DFT results

Compound & Space group & System & Theory & Result \\
\hline
PbInNpBr6 & P-31c & - & r2SCAN+U & cell volume per atom 40 Å³ per atom \\
Ir6NbTa & P4/mmm & Ir-193 Moessbauer spectrometry & r²SCAN & mean isomer shift δ with respect to metallic iridium 0.52 mm/s \\
HfFe4Pt & F-43m & - & r²SCAN & lattice parameter a 6.883 Å \\
La4Mg3Ni & P4/mmm & - & r²SCAN & total magnetic moment per atom 0.0 μB/atom \\
CsF5Mo & C2/c & - & r2SCAN+U & E above hull 0.0 meV/atom; mass density 3.98 g/cm3 \\
Mg7N6Si & Ibam & - & r²SCAN & formation energy from the elements -1.0 eV atom⁻¹ \\
CuGaAl & P4/nmm & - & r²SCAN & density of states at the Fermi level 0.28 per eV per atom \\
CoF6Fr2 & Fm-3m & - & r2SCAN+U & total magnetic moment per atom 0.1 μB/atom \\